Computed values

[r²SCAN with spin–orbit coupling] skutterudite P3Rh, n-type carriers (remark: The undoped crystal's own electrons and holes change the coefficient by 10 μV/K or more up to 10²¹ per cm³ at 300 K, up to 10²¹ at 600 K and up to 10²¹ at 900 K, and the second set's often at heavier doping and lower temperature too. Those values hang on the overlap, and on giving electrons and holes the same relaxation time. r2SCAN can close a real gap. HSE06 gives these bands no gap): thermoelectric power at 600 K and a carrier density of 1e+18 cm⁻³ = -18 uV/K, thermoelectric power at 600 K and a carrier density of 1e+19 cm⁻³ = -20 uV/K, thermoelectric power at 600 K and a carrier density of 1e+20 cm⁻³ = -39 uV/K, thermoelectric power at 600 K and a carrier density of 1e+21 cm⁻³ = -84 uV/K
[HSE06 with spin–orbit coupling] ordered Mg0.5Hg0.5Te in R3m, no. 160, n-type carriers: thermoelectric power at 600 K and a carrier density of 1e+18 cm⁻³ = -269 uV/K, thermoelectric power at 600 K and a carrier density of 1e+19 cm⁻³ = -110 uV/K
[HSE06 with spin–orbit coupling] ZrRu3C in Pm-3m, holes: thermoelectric power at 600 K and a carrier density of 1e+18 cm⁻³ = 0 uV/K, thermoelectric power at 600 K and a carrier density of 1e+19 cm⁻³ = 0 uV/K, thermoelectric power at 600 K and a carrier density of 1e+20 cm⁻³ = 0 uV/K, thermoelectric power at 600 K and a carrier density of 1e+21 cm⁻³ = 1 uV/K
[HSE06 with spin–orbit coupling] Al7S10 in R32, holes: thermoelectric power at 600 K and a carrier density of 1e+18 cm⁻³ = 742 uV/K, thermoelectric power at 600 K and a carrier density of 1e+19 cm⁻³ = 544 uV/K, thermoelectric power at 600 K and a carrier density of 1e+20 cm⁻³ = 345 uV/K, thermoelectric power at 600 K and a carrier density of 1e+21 cm⁻³ = 149 uV/K
[r²SCAN with spin–orbit coupling] As4HfNi3PdZr2 in Pm, no. 6, n-type carriers (remark: The undoped crystal's own electrons and holes change the coefficient by 10 μV/K or more up to 10²¹ per cm³ at 300 K, up to 10²¹ at 600 K and up to 10²¹ at 900 K, and the second set's often at heavier doping and lower temperature too. Those values hang on the overlap, and on giving electrons and holes the same relaxation time. r2SCAN can close a real gap. HSE06 gives these bands no gap): thermoelectric power at 600 K and a carrier density of 1e+18 cm⁻³ = -9 uV/K, thermoelectric power at 600 K and a carrier density of 1e+19 cm⁻³ = -10 uV/K, thermoelectric power at 600 K and a carrier density of 1e+20 cm⁻³ = -13 uV/K, thermoelectric power at 600 K and a carrier density of 1e+21 cm⁻³ = -40 uV/K
[r²SCAN with spin–orbit coupling] Ag2GeS4Sr in I222, no. 23, holes in the valence band (remark: The undoped crystal's own electrons and holes change the coefficient by 10 μV/K or more up to 10¹⁸ per cm³ at 900 K, and the second set's often at heavier doping and lower temperature too. Those values hang on the gap, and on giving electrons and holes the same relaxation time. r2SCAN usually makes a gap too narrow. HSE06 gives these bands a gap of 1.41 eV): thermoelectric power at 600 K and a carrier density of 1e+18 cm⁻³ = 491 uV/K, thermoelectric power at 600 K and a carrier density of 1e+19 cm⁻³ = 296 uV/K, thermoelectric power at 600 K and a carrier density of 1e+20 cm⁻³ = 124 uV/K
[r²SCAN with spin–orbit coupling] normal spinel Al2MgO4, holes in the valence band: thermoelectric power at 600 K and a carrier density of 1e+18 cm⁻³ = 875 uV/K, thermoelectric power at 600 K and a carrier density of 1e+19 cm⁻³ = 677 uV/K, thermoelectric power at 600 K and a carrier density of 1e+20 cm⁻³ = 478 uV/K, thermoelectric power at 600 K and a carrier density of 1e+21 cm⁻³ = 279 uV/K
[HSE06 with spin–orbit coupling] AgAlP2S6 in C2, no. 5, holes in the valence band: thermoelectric power at 600 K and a carrier density of 1e+18 cm⁻³ = 671 uV/K, thermoelectric power at 600 K and a carrier density of 1e+19 cm⁻³ = 474 uV/K, thermoelectric power at 600 K and a carrier density of 1e+20 cm⁻³ = 286 uV/K, thermoelectric power at 600 K and a carrier density of 1e+21 cm⁻³ = 126 uV/K
[HSE06 with spin–orbit coupling] MgN2Zr in I4_1/amd, no. 141, n-type carriers: thermoelectric power at 600 K and a carrier density of 1e+18 cm⁻³ = -459 uV/K, thermoelectric power at 600 K and a carrier density of 1e+19 cm⁻³ = -264 uV/K, thermoelectric power at 600 K and a carrier density of 1e+20 cm⁻³ = -100 uV/K
[HSE06 with spin–orbit coupling] AgSn2As3 in Cc, holes: thermoelectric power at 600 K and a carrier density of 1e+18 cm⁻³ = -18 uV/K, thermoelectric power at 600 K and a carrier density of 1e+19 cm⁻³ = 97 uV/K, thermoelectric power at 600 K and a carrier density of 1e+20 cm⁻³ = 123 uV/K, thermoelectric power at 600 K and a carrier density of 1e+21 cm⁻³ = 48 uV/K
[HSE06 with spin–orbit coupling] ZnMoN2 in P63mc, holes: thermoelectric power at 600 K and a carrier density of 1e+18 cm⁻³ = 368 uV/K, thermoelectric power at 600 K and a carrier density of 1e+19 cm⁻³ = 304 uV/K, thermoelectric power at 600 K and a carrier density of 1e+20 cm⁻³ = 134 uV/K
[r²SCAN with spin–orbit coupling] MgZnS2 in Pmn21, electrons: thermoelectric power at 600 K and a carrier density of 1e+18 cm⁻³ = -406 uV/K, thermoelectric power at 600 K and a carrier density of 1e+19 cm⁻³ = -215 uV/K, thermoelectric power at 600 K and a carrier density of 1e+20 cm⁻³ = -72 uV/K
[HSE06 with spin–orbit coupling] CuInSSe in Cc, no. 9, n-type carriers: thermoelectric power at 600 K and a carrier density of 1e+18 cm⁻³ = -318 uV/K, thermoelectric power at 600 K and a carrier density of 1e+19 cm⁻³ = -143 uV/K, thermoelectric power at 600 K and a carrier density of 1e+20 cm⁻³ = -47 uV/K
[HSE06 with spin–orbit coupling] Tl3BiCl6 in P42/m, holes: thermoelectric power at 600 K and a carrier density of 1e+18 cm⁻³ = 637 uV/K, thermoelectric power at 600 K and a carrier density of 1e+19 cm⁻³ = 439 uV/K, thermoelectric power at 600 K and a carrier density of 1e+20 cm⁻³ = 248 uV/K, thermoelectric power at 600 K and a carrier density of 1e+21 cm⁻³ = 89 uV/K
[r²SCAN with spin–orbit coupling] monazite-type CaO4S, holes in the valence band (remark: The holes are so heavy that they may hop rather than move in bands, which the calculation assumes): thermoelectric power at 600 K and a carrier density of 1e+18 cm⁻³ = 808 uV/K, thermoelectric power at 600 K and a carrier density of 1e+19 cm⁻³ = 610 uV/K, thermoelectric power at 600 K and a carrier density of 1e+20 cm⁻³ = 412 uV/K, thermoelectric power at 600 K and a carrier density of 1e+21 cm⁻³ = 213 uV/K
[HSE06 with spin–orbit coupling] C16H11Cl4CsO6 in P-1, no. 2, n-type carriers: thermoelectric power at 600 K and a carrier density of 1e+18 cm⁻³ = -719 uV/K, thermoelectric power at 600 K and a carrier density of 1e+19 cm⁻³ = -520 uV/K, thermoelectric power at 600 K and a carrier density of 1e+20 cm⁻³ = -323 uV/K, thermoelectric power at 600 K and a carrier density of 1e+21 cm⁻³ = -130 uV/K